DFT results

crystal, symmetry, case, functional, remark, result
hexagonal Ce3BeCrS7, P63, temp. 600 K, r²SCAN, -, "lattice thermal conductivity 1.3 W m⁻¹ K⁻¹; κ_lat without phonon-isotope scattering 1.3 W m⁻¹ K⁻¹; lattice thermal conductivity at a crystallite size of 100 nm 1.0 W m⁻¹ K⁻¹; phonon thermal diffusivity 0.71 mm²/s; volumetric heat capacity at constant volume 1.85 MJ/(m³ K); anharmonic linewidth/frequency (heat-capacity-weighted, %) 3.4"
Sr2Ca2Cd2As2SbP, Cm, -, SOGGA, -, ΔHf -0.9 eV per atom
rhombohedral K2Zr(BO3)2, R-3m, potassium on the zirconium site, r2SCAN with HSE06 band edges, further charges may be stable, luminescence band width at 300 K for capture of an electron by the defect with charge -2 0.80 eV
orthorhombic Ca4SbNTe, Cmcm, -, HSE, -, theoretical lowest direct bandgap 1.75 eV; theoretical energy gap including spin-orbit interaction 1.22 eV; theoretical SOC-corrected minimum direct gap 1.63 eV
FrAu2CuS2, C2/m, -, GGA-PBEsol, -, bulk modulus 14 GPa
orthorhombic Zr2O(PO4)2, Cmce, -, r²SCAN, -, bulk modulus 161 GPa
α-PbBiVO5, -, -, r²SCAN, -, elastic modulus c24 0.3 GPa; elastic modulus c25 11.5 GPa; elastic modulus c26 -5.4 GPa; elastic modulus c34 -6.7 GPa; elastic modulus c35 -18.1 GPa; elastic modulus c36 13.3 GPa
tetragonal La2ScPt4Si3, P-4m2, -, r²SCAN, -, density of states at the Fermi level 0.73 per eV per atom
ScV6Sn4, R-3m, -, r²SCAN, -, average atomic basin volume of scandium from Bader analysis 12.2 Å^3; average atomic basin volume of vanadium from Bader analysis 13.1 Å^3; average atomic basin volume of tin from Bader analysis 25.4 Å^3
cubic perovskite SrSiO3, -, vacancy on the silicon sublattice, r2SCAN with HSE06 band edges, -, "ZPL energy for electron capture by the -3 charge state 2.72 eV; dFC (electron capture, initial charge state -3) 0.96 eV; mean energy of the phonons coupled to electron capture by a center of charge -3 73 meV; lower limit on the Huang–Rhys factor for electron capture by a center of charge -3 13.0; classical NMP barrier (e⁻ capture, initial charge state -3) 0.82 eV; peak photon energy emitted if electron capture by the -3 charge state is radiative 1.77 eV"
rhombohedral Ba3CaPdO6, R-3c, hole-type charge carriers, r2SCAN with spin–orbit coupling, -, Seebeck coefficient at 300 K and a carrier concentration of 1e+18 cm⁻³ 606 μV/K; Seebeck coefficient at 300 K and a carrier concentration of 1e+19 cm⁻³ 409 μV/K; Seebeck coefficient at 300 K and a carrier concentration of 1e+20 cm⁻³ 218 μV/K; Seebeck coefficient at 300 K and a carrier concentration of 1e+21 cm⁻³ 69 μV/K
RaHoAgS3, C2/m, -, r2SCAN+rVV10, 4f levels left out, energy above the convex hull 19 meV/atom; crystallographic density Dx 6.58 g/cm3; ΔHf (incl. SOC) -1.842 eV per atom
tetragonal KRuO4, I41/a, -, HSE, -, theoretical lowest direct bandgap 1.77 eV
tetragonal ordered In0.5Ga0.125Al0.375Sb, P-4m2, -, GGA-PBEsol, -, ΔHf -0.1 eV per atom
monoclinic LiAlCl4, P21/c, -, r²SCAN, -, ε(0) 5
PrCoSnH2, P63/mmc, -, r²SCAN, 4f moments left out; the magnetic order is undecided, maximum on-site magnetic moment 0.65 μ_B; magnetization 0.00 T; absolute value of the spin polarization at EF 0.00 %; energy change from FM to the most stable non-FM ordering -5 meV per magnetic atom
orthorhombic Sc2Se2Te, Immm, -, WC, -, ΔHf -1.5 eV per atom
orthorhombic ordered Sr0.5Ca0.5CO3, Pmc21, -, r²SCAN, -, energy above the convex hull 3 meV/atom; energy of cohesion 6.06 eV per atom; crystallographic density Dx 3.34 g/cm3
orthorhombic CaRuAl4, Pmma, -, r²SCAN, -, CIE L* 76; redness (a*) -4; yellowness (b*) -1; C* (CIELAB color) 4
K2PaIr3O12, C2, -, r²SCAN, -, minimum Ir–O interatomic distance 1.89 Å; minimum Pa–O interatomic distance 2.13 Å; minimum K–O interatomic distance 2.84 Å
MgBr2, P-3m1, -, r2SCAN+rVV10 and r2SCAN, -, αe 1.42; electron polaron stabilization energy 53 meV; electron polaron effective mass 0.38 mₑ; αh 3.59; hole-polaron binding energy Eb 140 meV; average energy of the polar longitudinal-optic modes 37 meV
cubic Mg2RuH6, Fm-3m, "uniaxial [111] strain of +2%, laterally clamped", HSE06+BSE, -, refractive index at λ = 589 nm from the Bethe–Salpeter equation 2.404
triclinic C9H16N3O5P, P-1, -, r2SCAN+rVV10, -, n-type DOS effective mass 11 mₑ; effective density of states in the conduction band at 300 K 8.9e+20 per cm³; energy separation to the next conduction band 0.20 eV; effective mass of a hole (m*h) 28 mₑ; hole density-of-states effective mass 15 mₑ; VB effective density of states at 300 K 1.4e+21 per cm³
tetragonal SrGaBi2, P4/nmm, -, r2SCAN+rVV10, -, DOS(EF) (with SOC) 0.34 per eV per atom
tetragonal AgAlSiSe4, I-4, -, r2SCAN+rVV10, -, bulk modulus 41 GPa
tetragonal La2Ta2O7Cl2, P42/m, -, r²SCAN, -, theoretical lowest direct bandgap 3.40 eV
InGa3N4, Cm, "O on N's site, site 2a at 0.43 0 0.74, in equilibrium with the phases into which the crystal would decompose", r2SCAN with HSE06 band edges, further charges may be stable, "defect formation energy ΔHD,q (q = +1, EF = EV) -1.42 eV; defect formation energy ΔHD,q (q = 0, EF = EV) 0.74 eV"
orthorhombic MnNi4Ir, Cmmm, -, r²SCAN, -, mean atomic volume 12 Å^3/atom
orthorhombic Ir3Rh3Pt2Al8, Fmm2, Fmm2 atomic arrangement with 57% mixed pairs, HSE, -, density of electronic states g(E) within roughly 0.4 eV on either side of the Fermi level 0.202 states/eV per atom
BN (0001) (layered boron nitride structure)/CoAl (110) interface, -, -, r2SCAN+rVV10, -, interfacial separation 3.74 Å
rhombohedral KZn2(BO3)Cl2, R32, -, r²SCAN, -, αe 3.16; electron polaron stabilization energy 121 meV; electron polaron effective mass 0.98 mₑ; αh 7.85; average energy of the polar longitudinal-optic modes 37 meV
pyrite-type MgTe2, Pa-3, -, r2SCAN+rVV10, -, bulk modulus 44 GPa